Computed values

crystal & symmetry & functional & remark & result \\
\hline
SiAs & R-3m & r2SCAN+rVV10 shifted to the HSE06 gap & - & calculated onset above band gap 1.38 eV; onset of direct absorption at 10 per μm 2.73 eV; direct absorption at 589 nm 0.00 per μm; efficiency of an ideal solar cell 0.5 μm thick by direct absorption 5.2 % \\
K₅CuPoO₂ & P4/mmm & r2SCAN+rVV10 shifted to the HSE06 gap & - & calculated onset above band gap 0.53 eV; onset of direct absorption at 10 per μm 3.95 eV; direct absorption at 589 nm 0.00 per μm; efficiency of an ideal solar cell 0.5 μm thick by direct absorption 5.9 % \\
Cs₂Y₂NpSe₆ & C2/m & r2SCAN+rVV10 shifted to the HSE06 gap & - & calculated onset above band gap 0.28 eV; onset of direct absorption at 10 per μm 3.17 eV; direct absorption at 589 nm 0.00 per μm; efficiency of an ideal solar cell 0.5 μm thick by direct absorption 7.0 % \\
RbAgNpS₃ & Cmcm & r2SCAN+rVV10 shifted to the HSE06 gap & - & calculated onset above band gap 0.05 eV; onset of direct absorption at 10 per μm 2.37 eV; direct absorption at 589 nm 2.2 per μm; efficiency of an ideal solar cell 0.5 μm thick by direct absorption 20.9 % \\
CsCrP2TeS6 & C2 & r2SCAN+rVV10 shifted to the HSE06 gap & - & calculated onset above band gap 0.30 eV; onset of direct absorption at 10 per μm 3.22 eV; direct absorption at 589 nm 0.00 per μm; efficiency of an ideal solar cell 0.5 μm thick by direct absorption 4.9 % \\
Ba₃SrPa₂N₆ & C2/m & r2SCAN shifted to the HSE06 gap & - & calculated onset above band gap 0.59 eV; onset of direct absorption at 10 per μm 2.60 eV; direct absorption at 589 nm 5.0 per μm; efficiency of an ideal solar cell 0.5 μm thick by direct absorption 15.9 % \\
CoMn₂V₃(PO₄)₆ & P1 & r2SCAN+U shifted to the HSE06 gap & - & calculated onset above band gap 0.01 eV; onset of direct absorption at 10 per μm 3.04 eV; direct absorption at 589 nm 1.9 per μm; efficiency of an ideal solar cell 0.5 μm thick by direct absorption 28.3 % \\
AuScTe₂ & P-42₁m & r2SCAN shifted to the HSE06 gap with spin–orbit coupling & - & calculated onset above band gap 0.18 eV; onset of direct absorption at 10 per μm 1.73 eV; direct absorption at 589 nm 47 per μm; efficiency of an ideal solar cell 0.5 μm thick by direct absorption 13.9 % \\
Na₂CeScSe₄ & P2/m & r2SCAN+rVV10 shifted to the HSE06 gap & - & calculated onset above band gap 0.15 eV; onset of direct absorption at 10 per μm 4.74 eV; direct absorption at 589 nm 0.00 per μm; efficiency of an ideal solar cell 0.5 μm thick by direct absorption 9.6 % \\
Sr4As2O & I4/mmm & r2SCAN+rVV10 shifted to the HSE06 gap & - & calculated onset above band gap 0.09 eV; onset of direct absorption at 10 per μm 2.63 eV; direct absorption at 589 nm 3.8 per μm; efficiency of an ideal solar cell 0.5 μm thick by direct absorption 22.9 % \\
CsErGeSe₃ & P2₁/m & r2SCAN+rVV10 shifted to the HSE06 gap & 4f levels left out & calculated onset above band gap 0.15 eV; onset of direct absorption at 10 per μm 2.30 eV; direct absorption at 589 nm 2.3 per μm; efficiency of an ideal solar cell 0.5 μm thick by direct absorption 25.2 % \\
Tl₃Pu₃TiS₈ & R-3m & r2SCAN+rVV10 shifted to the HSE06 gap & - & calculated onset above band gap 0.04 eV; onset of direct absorption at 10 per μm 1.65 eV; direct absorption at 589 nm 12 per μm; efficiency of an ideal solar cell 0.5 μm thick by direct absorption 32.6 % \\
Na₄Au₂BiAs & Amm2 & r2SCAN shifted to the HSE06 gap & - & calculated onset above band gap 0.25 eV; onset of direct absorption at 10 per μm 1.13 eV; direct absorption at 589 nm 37 per μm; efficiency of an ideal solar cell 0.5 μm thick by direct absorption 21.0 % \\
FrAgNpSe3 & Cmcm & r2SCAN+rVV10 shifted to the HSE06 gap & - & calculated onset above band gap 0.21 eV; onset of direct absorption at 10 per μm 2.17 eV; direct absorption at 589 nm 3.7 per μm; efficiency of an ideal solar cell 0.5 μm thick by direct absorption 19.8 % \\
V3SBr4Cl3 & Cm & r2SCAN+U+rVV10 shifted to the HSE06 gap & - & calculated onset above band gap 0.02 eV; onset of direct absorption at 10 per μm 2.52 eV; direct absorption at 589 nm 0.00 per μm; efficiency of an ideal solar cell 0.5 μm thick by direct absorption 14.4 % \\
C9H10EuN3O9 & P-1 & r2SCAN+rVV10 shifted to the HSE06 gap & - & calculated onset above band gap 0.08 eV; onset of direct absorption at 10 per μm 5.64 eV; direct absorption at 589 nm 0.00 per μm; efficiency of an ideal solar cell 0.5 μm thick by direct absorption 9.7 % \\
Ba₈Ni₆N₇ & C2/c & r2SCAN shifted to the HSE06 gap & - & calculated onset above band gap 0.00 eV; onset of direct absorption at 10 per μm 0.81 eV; efficiency of an ideal solar cell 0.5 μm thick by direct absorption 25.7 % \\
CuMnSbO6 & P42nm & r2SCAN+U shifted to the HSE06 gap & - & calculated onset above band gap 0.35 eV; onset of direct absorption at 10 per μm 2.28 eV; direct absorption at 589 nm 0.34 per μm; efficiency of an ideal solar cell 0.5 μm thick by direct absorption 16.4 % \\
MgTaMoO6 & P42nm & r2SCAN+U shifted to the HSE06 gap & - & calculated onset above band gap 0.24 eV; onset of direct absorption at 10 per μm 3.41 eV; direct absorption at 589 nm 2.0 per μm; efficiency of an ideal solar cell 0.5 μm thick by direct absorption 17.3 % \\
CdPb₂O₂At₂ & C2/m & r2SCAN shifted to the HSE06 gap with spin–orbit coupling & - & calculated onset above band gap 0.18 eV; onset of direct absorption at 10 per μm 2.53 eV; direct absorption at 589 nm 1.9 per μm; efficiency of an ideal solar cell 0.5 μm thick by direct absorption 20.4 % \\
Tl2Cd2TeO6 & C2/m & r2SCAN shifted to the HSE06 gap & - & calculated onset above band gap 0.70 eV; onset of direct absorption at 10 per μm 3.44 eV; direct absorption at 589 nm 0.00 per μm; efficiency of an ideal solar cell 0.5 μm thick by direct absorption 5.2 % \\
PbPdIO₆ & C2 & r2SCAN shifted to the HSE06 gap & - & calculated onset above band gap 0.16 eV; onset of direct absorption at 10 per μm 2.22 eV; direct absorption at 589 nm 0.00 per μm; efficiency of an ideal solar cell 0.5 μm thick by direct absorption 16.7 % \\
Ba2LaAg5S6 & C2/m & r2SCAN shifted to the HSE06 gap & - & calculated onset above band gap 0.22 eV; onset of direct absorption at 10 per μm 3.20 eV; direct absorption at 589 nm 0.00 per μm; efficiency of an ideal solar cell 0.5 μm thick by direct absorption 10.9 % \\
SrMgSbBr & R-3m & r2SCAN+rVV10 shifted to the HSE06 gap & - & calculated onset above band gap 0.78 eV; onset of direct absorption at 10 per μm 3.21 eV; direct absorption at 589 nm 0.00 per μm; efficiency of an ideal solar cell 0.5 μm thick by direct absorption 5.0 % \\